compound  symmetry  method  cell volume V (9 atoms) [Å³]
Ge2 Si1 Ti3 Zr3  P-62m  rMS-RPBEl  162.1